First-principles data

[r²SCAN] Pb2CdTeO6 in Fm-3m: volume of the conventional unit cell (40 atoms) = 563.6 Å³
[PBEsol] LiMgRh8Zn2Ga4 in I4/mmm: volume of the conventional unit cell (Z = 2) = 427.0 Å³
[PBEsol] K4HCl2Br in P2/m: cell volume (8 atoms) = 242.2 Å³, volume per atom = 30.28 Å³
[PBEsol] Mg4SSe3 in Pmn21: unit cell volume = 402.9 Å³, number of formula units Z = 2, volume per atom = 25.18 Å³
[r²SCAN] Mg3Ag5 in P2/m: unit cell volume (Z = 2) = 285.3 Å³, volume per atom = 17.83 Å³
[PBEsol] rock-salt germanium carbide in Fm-3m: unit cell volume = 81.64 Å³, number of atoms in the cell = 8
[r²SCAN] SrCd3B8O16 in P63: unit cell volume = 500.6 Å³, number of formula units Z = 2
[r²SCAN] Ba2TbSbO6 in Fm-3m: cell volume (40 atoms) = 605.2 Å³, volume per atom = 15.13 Å³
[r²SCAN] ordered AlAs0.875Sb0.125 in R3: unit cell volume (hexagonal axes) = 1048 Å³, number of atoms in the cell = 48
[r²SCAN] TiMoB4 in Cmcm: volume of the conventional unit cell = 205.7 Å³, number of formula units Z = 4, volume per atom = 8.570 Å³
[r2SCAN+rVV10] monoclinic aluminum molybdate: cell volume V = 1968 Å³, number of atoms in the cell = 136, volume per atom = 14.47 Å³
[r2SCAN+rVV10] FeCoPt2 in Pmmn: cell volume = 107.5 Å³, number of formula units Z = 2
[PBEsol] VPd2Au in R-3m: cell volume (hexagonal axes, 12 atoms) = 177.3 Å³
[r²SCAN] Co7Be3B8 in P6/mmm: unit cell volume = 136.4 Å³, number of atoms in the cell = 18, volume per atom = 7.580 Å³
[r²SCAN] ordered ZrZnAgIn0.5Al0.5 in P-4m2: unit cell volume (8 atoms) = 143.8 Å³
[r2SCAN+D4] Hf3As2Se9 in P31m: unit-cell volume = 385.1 Å³, number of formula units Z = 1